Calculated properties

According to r2SCAN, V2Co21B6 in Fm-3m has a C_v(50 K) of 67 J/(mol K), a C_v(100 K) of 273 J/(mol K), a C_v(200 K) of 510 J/(mol K), a C_v(298 K) of 606 J/(mol K), a C_v(600 K) of 690 J/(mol K) and a C_v(1000 K) of 710 J/(mol K).